Computed values

## tetragonal Na2S4SnTe (space group I-4)
r2SCAN+rVV10 results
hole effective mass in the ab plane: 4.5 m₀
hole eff. mass (c direction): 12 m₀

## rhombohedral Cl6MnZr (space group R-3)
r2SCAN+U+rVV10 results
hole effective mass in the ab plane: 3.7 m₀
hole eff. mass (c direction): 18 m₀

## orthorhombic Ba2N3V (space group Cmcm)
r²SCAN results
hole eff. mass (c direction): 4.0 m₀
b-axis hole mass m_h,b: 4.8 m₀
effective mass of holes in the a direction: 5.0 m₀

## monoclinic LaNa3Nb2O12Ti2 (space group C2)
r²SCAN results
b-axis hole mass m_h,b: 1.2 m₀
hole eff. mass (c direction): 1.5 m₀

## trigonal Ca2I6Sn (space group P-31m)
r2SCAN+rVV10 results
hole effective mass in the ab plane: 1.4 m₀
hole eff. mass (c direction): 0.76 m₀

## hexagonal Cl9Cs3Mo2 (space group P6_3/mmc)
r2SCAN+U+rVV10 results
hole effective mass in the ab plane: 4.4 m₀

## trigonal Be2MgP2 (space group P-3m1)
r²SCAN results
hole effective mass in the ab plane: 0.51 m₀
hole eff. mass (c direction): 1.4 m₀

## rhombohedral Ba2O8SrV2 (space group R3m)
r²SCAN results
hole effective mass in the ab plane: 6.4 m₀
hole eff. mass (c direction): 2.3 m₀

## orthorhombic SeTe (space group P2_12_12_1)
r2SCAN+rVV10 results
effective mass of holes in the a direction: 0.59 m₀
hole eff. mass (c direction): 1.6 m₀
b-axis hole mass m_h,b: 2.2 m₀

## Y4N2S3 (space group C2/m)
r²SCAN results
m_h* (10° from c*): 0.37 m₀
b-axis hole mass m_h,b: 1.2 m₀
hole effective mass m_h* at 10° from [100]: 3.8 m₀

## triclinic CuMgO7P2 (space group P-1)
r²SCAN results
effective hole mass 15° away from the [1−11] direction: 20 m₀
effective hole mass 22° away from the [110] direction: 30 m₀

## monoclinic C11H8Br2N4 (space group Cc)
r2SCAN+rVV10 results
b-axis hole mass m_h,b: 2.6 m₀
m* of holes at 2° from the c-axis: 9.8 m₀

## orthorhombic Ac2Br3N (space group Ibam)
r2SCAN+rVV10 results
b-axis hole mass m_h,b: 1.6 m₀
effective mass of holes in the a direction: 1.7 m₀
hole eff. mass (c direction): 3.4 m₀

## C11H21N2O5P (space group P21)
r2SCAN+rVV10 results
b-axis hole mass m_h,b: 14 m₀
m_h at 9° to the (100) plane normal: 21 m₀

## orthorhombic C6H7O2P (space group Pna2_1)
r2SCAN+rVV10 results
b-axis hole mass m_h,b: 1.6 m₀
effective mass of holes in the a direction: 11 m₀

## hexagonal KNaS2 (space group P-62m)
r2SCAN+rVV10 results
hole effective mass in the ab plane: 2.7 m₀
hole eff. mass (c direction): 1.1 m₀

## monoclinic Li5O5Tc (space group C2/m)
r²SCAN results
effective hole mass 25° away from the [101] direction: 1.9 m₀
b-axis hole mass m_h,b: 11 m₀

## orthorhombic AuHRb (space group Cmmm)
r2SCAN+rVV10 results
effective mass of holes in the a direction: 0.24 m₀
hole eff. mass (c direction): 0.98 m₀
b-axis hole mass m_h,b: 5.3 m₀

## triclinic K4Ni3O6 (space group P1)
r2SCAN+U results
hole effective mass m_h* at 7° from [100]: 12 m₀
m_h* (8° from b*): 48 m₀

## monoclinic F8HgLi2Pb (space group C2/m)
r²SCAN results
effective mass of holes in the a direction: 1.2 m₀
effective mass of holes along c*: 10 m₀

## triclinic C12H13N3O (space group P-1)
r2SCAN+rVV10 results
m* of holes at 2° from the c-axis: 4.1 m₀
effective hole mass 20° away from the [111] direction: 13 m₀

## monoclinic Hf2K3NaSe6 (space group C2/m)
r2SCAN+rVV10 results
effective mass of holes in the a direction: 0.49 m₀
b-axis hole mass m_h,b: 0.69 m₀
effective mass of holes along c*: 4.5 m₀

## monoclinic AmO4Rb3 (space group P2/c)
r²SCAN results
m_h* (5° from c*): 3.5 m₀
hole effective mass m_h* at 5° from [100]: 7.7 m₀
b-axis hole mass m_h,b: 13 m₀

## tetragonal potassium dihydrogen phosphate (space group I-42d)
r²SCAN results
hole effective mass in the ab plane: 19 m₀
hole eff. mass (c direction): 21 m₀